| Formula | Space group | Theory | Result |
|---|---|---|---|
| Mg3Rh4As | Im-3m | r²SCAN, quasi-harmonic to first order | r²SCAN orientation-averaged coefficient of linear thermal expansion at 300 K 13.3 ppm/K; mean α_L (r²SCAN, 300–1000 K) 14.1 ppm/K; mode-averaged Grüneisen parameter at 300 K calculated with the r²SCAN functional 2.27; α_V B_T (300 K, r²SCAN) 6.07 MPa/K |
| BaHf(BO3)2 | R-3 | r²SCAN, quasi-harmonic to first order | r²SCAN orientation-averaged coefficient of linear thermal expansion at 300 K 4.5 ppm/K; mean α_L (r²SCAN, 300–1000 K) 5.6 ppm/K; mode-averaged Grüneisen parameter at 300 K calculated with the r²SCAN functional 0.55 |